Compound, Symmetry, Theory, Remark, Result
Sr3PN, Pm-3m, r²SCAN+SOC, "The undoped crystal's own electrons and holes change the coefficient by 10 μV/K or more up to 10¹⁸ per cm³ at 900 K, and the second set's often at heavier doping and lower temperature too. Those values hang on the gap, and on giving electrons and holes the same relaxation time. r2SCAN usually makes a gap too narrow. HSE06 gives these bands a gap of 1.29 eV", intrinsic carrier concentration at 600 K 2.5e+16 per cm³; intrinsic carrier concentration at 900 K 6.5e+17 per cm³
Sr2CaBN3, No. 123, r²SCAN+SOC, -, intrinsic carrier concentration at 900 K 4.2e+16 per cm³
sodium monosilicide, No. 15, HSE06+SOC, -, intrinsic carrier concentration at 900 K 6.8e+15 per cm³
ordered Sr0.5Ca1.5Sn, No. 26, r²SCAN+SOC, "The undoped crystal's own electrons and holes change the coefficient by 10 μV/K or more up to 10¹⁸ per cm³ at 600 K and up to 10¹⁹ at 900 K, and the second set's often at heavier doping and lower temperature too. Those values, of which some even have their sign reversed, hang on the gap, and on giving electrons and holes the same relaxation time. r2SCAN usually makes a gap too narrow. HSE06 gives these bands a gap of 0.57 eV", intrinsic carrier concentration at room temperature 9.3e+14 per cm³; intrinsic carrier concentration at 600 K 3.9e+17 per cm³; intrinsic carrier concentration at 900 K 4.8e+18 per cm³
TbAuGe, No. 186, r²SCAN+SOC, "The undoped crystal's own electrons and holes change the coefficient by 10 μV/K or more up to 10²⁰ per cm³ at 300 K, up to 10²⁰ at 600 K and up to 10²⁰ at 900 K, and the second set's often at heavier doping and lower temperature too. Those values, of which some even have their sign reversed, hang on the overlap, and on giving electrons and holes the same relaxation time. r2SCAN can close a real gap. In the DFT code and without spin-orbit coupling, HSE06 gives these bands no gap", intrinsic carrier concentration at room temperature 1.8e+20 per cm³; intrinsic carrier concentration at 600 K 2.4e+20 per cm³; intrinsic carrier concentration at 900 K 3.3e+20 per cm³
BaCaMgAs2, Cmc21, HSE06+SOC, -, intrinsic carrier concentration at 600 K 2.7e+14 per cm³; intrinsic carrier concentration at 900 K 2.7e+16 per cm³
Ag2CuVTe4, No. 111, r²SCAN+SOC, "The undoped crystal's own electrons and holes change the coefficient by 10 μV/K or more up to 10¹⁸ per cm³ at 600 K and up to 10¹⁹ at 900 K, and the second set's often at heavier doping and lower temperature too. Those values hang on the gap, and on giving electrons and holes the same relaxation time. r2SCAN usually makes a gap too narrow", intrinsic carrier concentration at room temperature 1.2e+15 per cm³; intrinsic carrier concentration at 600 K 9.7e+17 per cm³; intrinsic carrier concentration at 900 K 1.3e+19 per cm³
AgInF4, No. 14, r²SCAN+SOC, "The undoped crystal's own electrons and holes change the coefficient by 10 μV/K or more up to 10¹⁸ per cm³ at 900 K, and the second set's often at heavier doping and lower temperature too. Those values hang on the gap, and on giving electrons and holes the same relaxation time. r2SCAN usually makes a gap too narrow. HSE06 gives these bands a gap of 2.61 eV; The holes are so heavy that they may hop rather than move in bands, which the calculation assumes", intrinsic carrier concentration at 900 K 1.7e+17 per cm³